Computed values

Task: estimate the PBEsol result for the (0001) surface of Li$_{5}$Ga$_{2}$Al$_{2}$ in P$\bar{3}$m1, No. 164.
Answer: work function 2.68 eV

As measured, BaSi2O5 (Pnma) has a density of 3.7 g/cm³ (sanbornite (β, orthorhombic)).
Task: estimate the r2SCAN result for sanbornite (BaSi$_{2}$O$_{5}$).
Answer: energy above hull 94 meV/atom, cohesive energy 6.28 eV/atom and density 3.59 g/cm³

Q: What does r2SCAN give for Ca$_{2}$Pt$_{2}$GaGe$_{3}$ in Cm, No. 8?
A: The interband ε2 (3 eV) is 12 and the interband ε2 (5 eV) is 8.8.

Experiment gives HgGa2Te4 (I-4) a density of 6.42 g/cm³ (tetragonal defect chalcopyrite type, directly measured density) and a = 6.025 Å (tetragonal defect chalcopyrite type).
Q: What does r2SCAN give for defect chalcopyrite HgGa$_{2}$Te$_{4}$?
A: The density is 6.167 g/cm³, the mean distance to the nearest neighbour is 2.670 Å, the lattice constant a is 6.208 Å, the lattice constant c is 11.88 Å and the mean distance from the Te site to its 3 nearest neighbours is 2.711 Å.

Task: estimate the RPA@r2SCAN result for CoPS in Pca2$_{1}$, No. 29.
Answer: formation energy -0.63 eV per atom

Task: estimate the r2SCAN+rVV10 result for TiGaGe in Cmcm, No. 63.
Answer: width of the hyperbolic range of photon energy 0.00 eV, chroma C* 3, lightness L* 78, redness a* -3, yellowness b* 2 and least plasma energy over polarisations 3.96 eV

Q: What does HSE06 give for the $\mathrm{V_{S}}$ defect in Sc$_{2}$S$_{3}$ in C2/m, No. 12 (4i Wyckoff site with reduced coordinates (0.26, 0, 0.76)) (remark: further charges may be stable)?
A: The transition level above valence band (+2/+1) is 1.86 eV, the transition level below conduction band (+2/+1) is 0.06 eV, the transition level above valence band (+1/0) is 1.90 eV and the transition level below conduction band (+1/0) is 0.01 eV.

Task: estimate the r2SCAN result for TlIO$_{4}$ in I4$_{1}$/a, No. 88.
Answer: mean on site force constant (Tl) 30 N/m, mean on site force constant (I) 943 N/m and mean on site force constant (O) 215 N/m

Task: estimate the r2SCAN result for Zr$_{3}$Ti$_{2}$Mn$_{3}$ in P6mm, No. 183 (remark: the magnetic order is undecided).
Answer: largest atomic moment 3.15 μB, magnetisation 0.07 T, size of the spin polarisation at Fermi level 6 % and lead of parallel spins over the best other order -139 meV per magnetic atom

Task: estimate the r2SCAN result for CuScF$_{5}$ in C2/c, No. 15 (for T = 300 K).
Answer: cubic forces at classical thermal displacements percent of harmonic 19, four phonon percent of heat carrying phonons scattering 20 and tunnelling percent of conductivity 22

Task: estimate the r2SCAN result for BaCaGe in Pnma, No. 62 (for T = 300 K).
Answer: frequency below which heat is carried (50%) 28 cm-1 and frequency below which heat is carried (90%) 87 cm-1

Q: What does HSE06 give for Ga2Al3P4As in Imm2?
A: The calculated smallest direct gap is 2.266 eV.

Task: estimate the r2SCAN result for Y4CoRu in C2/c.
Answer: field gradient Vzz (Co) 2.19 ×10²¹ V/m², field gradient's asymmetry (Co) 0.69, quadrupole coupling size (Co) 22.2 MHz, highest NQR line (Co) 4.52 MHz, field gradient Vzz (Ru) 4.90 ×10²¹ V/m² and field gradient's asymmetry (Ru) 0.08

Q: What does r2SCAN+rVV10 give for CrZr3Se8 in R-3m?
A: The exfoliation energy is 17.8 meV/Å², the exfoliation energy is 71 meV/atom, the exfoliation energy from a better stacking is 20.7 meV/Å², the layer states at Fermi level is 0.23 per eV per atom and the layer work function is 6.24 eV.

Q: What does r2SCAN+rVV10 with HSE06 band edges give for the $\mathrm{As_{Se}}$ defect in Si$_{2}$Se in Cmcm, No. 63 (under the most favorable growth conditions for the defect)?
A: The formation energy with Fermi level in mid gap is 0.76 eV.

Q: What does r2SCAN with spin–orbit coupling give for electrons in AuSnAs in C2 (remark: The undoped crystal's own electrons and holes change the coefficient by 10 μV/K or more up to 10¹⁹ per cm³ at 300 K, up to 10²⁰ at 600 K and up to 10²⁰ at 900 K, and the second set's often at heavier doping and lower temperature too. Those values hang on the gap, and on giving electrons and holes the same relaxation time. r2SCAN usually makes a gap too narrow. HSE06 gives these bands a gap of 0.14 eV)?
A: The highest power factor over relaxation time (300 K) is 21 ×10¹⁰ W/(m K² s), the highest power factor over relaxation time (600 K) is 58 ×10¹⁰ W/(m K² s) and the highest power factor over relaxation time (900 K) is 89 ×10¹⁰ W/(m K² s).

In the lab, Sr2FeReO6 (tetragonal double perovskite, I4/m) shows a Curie temperature of 401 K (measured at 0.1 T).
Task: estimate the r2SCAN result for Sr2FeReO6 in C2/m.
Answer: Curie temperature 447 K, mean field temperature 559 K, Curie Weiss temperature 559 K and magnon bandwidth 131 meV

Q: What does r2SCAN give for $\mathrm{H_{i}}$-$\mathrm{V_{O}}$ in anatase TiO$_{2}$ in I4$_{1}$/amd, No. 141 (remark: the atom fills the vacancy)?
A: The transition level above valence band (+3/+1) is 2.31 eV.

Q: What does r2SCAN+U give for SrMnO3 in Pm-3m?
A: The net magnetic moment is 0.00 μB per atom.

Q: What does r2SCAN+rVV10 give for Mn9Te2Cl16 in Pnnm?
A: The largest atomic moment is 4.42 μB and the magnetisation is 0.00 T.

Task: estimate the r2SCAN+rVV10 with HSE06 band edges result for a silver-site vacancy in SnHgAg2Te2S2 in C2, #5 (growth conditions most conducive to defect formation).
Answer: formation energy with Fermi level at valence band top (charge 0) 0.61 eV and formation energy with Fermi level at valence band top (charge -1) 0.73 eV

Q: What does r2SCAN+rVV10 with HSE06 band edges give for Cu$_{3}$Au(111)/SnO2-terminated BaSnO$_{3}$(001) (cubic perovskite structure)?
A: The electron barrier is 0.22 eV.

Task: estimate the r2SCAN result for YCo2B2 in I4/mmm.
Answer: rms displacement along one axis at 298 K (Y) 0.066 Å, rms displacement along one axis at 298 K (Co) 0.055 Å and rms displacement along one axis at 298 K (B) 0.072 Å

Q: What does HSE06 give for $\mathrm{H_{i}}$-$\mathrm{Ti_{Hf}}$ in m-HfO$_{2}$?
A: The binding energy (positive if they attract) (Fermi level at the host's own trapped hole's level) is -0.01 eV, the binding energy (positive if they attract) (Fermi level at mid-gap) is 0.19 eV, the binding energy (positive if they attract) (Fermi level at the conduction band's bottom) is -0.25 eV and the binding energy (positive if they attract) (between neutral defects) is 2.30 eV.